Computed values

| compound | symmetry | method | birefringence |
|---|---|---|---|
| Br2 Ca1 Cl4 | P2/m, #10 | r2SCAN, of the electrons alone, at long wavelengths | 0.930 |